DFT results

crystal & space group & method & result \\
\hline
davemaoite (calcium metasilicate) & Pm-3m & AFQMC & volume of the unit cell 45.70 Å³; number of formula units Z 1; volume per atom 9.140 Å³ \\
PbNb2GaSb2 & P-4m2 & PET-OMat-S (machine-learned potential) & volume of the unit cell 128.1 Å³; number of formula units Z 1 \\
TiCo2Si3 & P6/mmm & DFT (r2SCAN) & volume of the unit cell 73.68 Å³; number of atoms in the cell 6; volume per atom 12.28 Å³ \\
Ba3LaLu2ScO9 & I4mm & DFT (r2SCAN) & volume of the unit cell (32 atoms) 525.8 Å³; volume per atom 16.43 Å³ \\
Sc6As2PSe3 & C2/m & r2SCAN+SOC & volume of the unit cell (24 atoms) 481.5 Å³ \\
Ga2MoO6 & P2_1/c & DFT (r2SCAN) & volume of the unit cell (Z = 4) 403.9 Å³; volume per atom 11.22 Å³ \\
ordered Mg0.5Zn0.5O & C2/c & DFT (r2SCAN) & volume of the unit cell 167.7 Å³; number of atoms in the cell 16 \\
Ba2STe & R-3m & hybrid DFT (HSE06) & volume of the unit cell (hexagonal axes) 454.5 Å³; number of formula units Z 3 \\
ordered W0.75Mo0.25S2 & P-6m2 & GFN1-xTB (tight binding) & volume of the unit cell (12 atoms) 205.7 Å³ \\
BAl2P2As & P3m1 & WC & volume of the unit cell 218.6 Å³; number of atoms in the cell 12; volume per atom 18.22 Å³ \\
Sr2Zn4In3Ge & P-4m2 & DFT (r2SCAN) & volume of the unit cell 231.3 Å³; number of formula units Z 1 \\
CaMgZn2Se4 & Imm2 & hybrid DFT (HSE06) & volume of the unit cell 894.3 Å³; number of formula units Z 4 \\
CePtSi & I4_1md & DFT (r2SCAN) & volume of the unit cell (Z = 4) 249.0 Å³ \\
Cs3TaS4 & Pnma & r2SCAN+rVV10 & volume of the unit cell (Z = 4) 1131 Å³; volume per atom 35.34 Å³ \\
V2Fe2C3 & C2/m & DFT (r2SCAN) & volume of the unit cell 131.7 Å³; number of atoms in the cell 14 \\
Nb6MoMn & Pmmm & DFT (r2SCAN) & volume of the unit cell 133.7 Å³; number of atoms in the cell 8 \\
half-Heusler MnCoSb & F-43m & DFT (PBEsol) & volume of the unit cell (Z = 4) 201.3 Å³ \\
Cu6Ge & R-3m & SevenNet-0 (machine-learned potential) & volume of the unit cell (hexagonal axes, Z = 3) 261.0 Å³; volume per atom 12.43 Å³ \\
Ba2Tc2O3(PO4)2 & R-3m & hybrid DFT (HSE06) & volume of the unit cell (hexagonal axes, 51 atoms) 770.6 Å³ \\
TiCo2In & Fm-3m & SevenNet-l3i5 (machine-learned potential) & volume of the unit cell 224.6 Å³; number of formula units Z 4; volume per atom 14.04 Å³ \\
In4PAs2Sb & Cmmm & DFT (PBEsol) & volume of the unit cell 371.2 Å³; number of formula units Z 2 \\
L12 Fe3Pd & Pm-3m & DFT (PBE) & volume of the unit cell (Z = 1) 52.09 Å³ \\
ordered CaZn2S2.5Te0.5 & P3 & DFT (r2SCAN) & volume of the unit cell (12 atoms) 292.8 Å³ \\
Be2Ge2AsP3 & Pm & PET-OMat-S (machine-learned potential) & volume of the unit cell 147.5 Å³; number of formula units Z 1; volume per atom 18.44 Å³ \\
SrZnIrO5 & C2/c & DFT (r2SCAN) & volume of the unit cell (Z = 4) 417.6 Å³ \\
VWCO & R3m & PET-MAD-S 1.6 (machine-learned potential) & volume of the unit cell (hexagonal axes, Z = 3) 122.3 Å³; volume per atom 10.19 Å³ \\
ordered Mg0.25Cd0.5Hg0.25Te & P-42m & optB86b-vdW & volume of the unit cell (8 atoms) 279.6 Å³ \\
WO3 (tungsten trioxide) & P4/nmm & DFT (PBEsol) & volume of the unit cell (Z = 2) 110.7 Å³; volume per atom 13.84 Å³ \\
SiO2 (silica) & P6_222 & non-SCC DFTB (tight binding) & volume of the unit cell 117.2 Å³; number of formula units Z 3; volume per atom 13.02 Å³ \\
V2Sn3Se10 & C2/m & r2SCAN+D3(BJ) & volume of the unit cell (30 atoms) 729.6 Å³ \\
RaSrHf2O6 & Cmmm & DFT (r2SCAN) & volume of the unit cell 576.8 Å³; number of atoms in the cell 40 \\
Sn2TeS2 & C2/m & DFT-LDA & volume of the unit cell (Z = 4) 495.6 Å³ \\